crystal & space group & functional & max. atomic moment [μB] & J_s [T] & abs((N_↑ − N_↓)/(N_↑ + N_↓)) at E_F [%] & min(E_non-FM) − E_FM [meV per magnetic atom] \\
\hline
W2MnB2 & P4/mbm, No. 127 & r2SCAN+rVV10 & 2.40 & 0.00 & 0.00 & -39 \\